First-principles data

r2SCAN meta-GGA gives Ni1 Rh2 Y3 (#164) an energy above hull of 25 meV/atom, a cohesive energy of 5.33 eV/atom, a states at Fermi level of 0.51 per eV per atom, an unenhanced Sommerfeld coefficient of 7.20 mJ/(mol K²) and a density of 7.45 g/cm³.
r2SCAN meta-GGA gives Cu3 S8 Ti3 (#166) an energy above hull of 10 meV/atom, a cohesive energy of 4.60 eV/atom, a states at Fermi level of 0.37 per eV per atom, an unenhanced Sommerfeld coefficient of 12.0 mJ/(mol K²) and a density of 3.97 g/cm³.
r2SCAN meta-GGA predicts that Zr3NiGe2 (Pnma) has an energy above hull of 31 meV/atom, a cohesive energy of 5.72 eV/atom, a states at Fermi level of 0.56 per eV per atom, an unenhanced Sommerfeld coefficient of 7.92 mJ/(mol K²) and a density of 7.22 g/cm³.
r2SCAN meta-GGA predicts that Au2 In1 Tm2 (#127) (remark: 4f levels left out) has an energy above hull of 0.0 meV/atom, a states at Fermi level of 0.50 per eV per atom, an unenhanced Sommerfeld coefficient of 5.95 mJ/(mol K²), a density of 12.58 g/cm³ and a formation energy with spin-orbit coupling of -0.941 eV/atom.
r²SCAN+rVV10 gives Cr1 Cs2 Cu1 Se4 (#70) an energy above hull of 44 meV/atom, a cohesive energy of 3.43 eV/atom, a states at Fermi level of 0.51 per eV per atom, an unenhanced Sommerfeld coefficient of 9.60 mJ/(mol K²) and a density of 4.64 g/cm³.
r2SCAN meta-GGA gives La3Ni2Ga4 (C2/m) an energy above hull of 65 meV/atom, a cohesive energy of 4.22 eV/atom, a states at Fermi level of 0.42 per eV per atom, an unenhanced Sommerfeld coefficient of 8.82 mJ/(mol K²) and a density of 6.95 g/cm³.
r2SCAN meta-GGA gives As3 Ni4 Sr1 (#123) an energy above hull of 52 meV/atom, a cohesive energy of 4.15 eV/atom, a states at Fermi level of 0.66 per eV per atom, an unenhanced Sommerfeld coefficient of 12.40 mJ/(mol K²) and a density of 6.84 g/cm³.
r2SCAN meta-GGA predicts that As1 Ge2 V5 (#140) has an energy above hull of 91 meV/atom, a cohesive energy of 4.64 eV/atom, a states at Fermi level of 0.77 per eV per atom, an unenhanced Sommerfeld coefficient of 14.56 mJ/(mol K²) and a density of 7.18 g/cm³.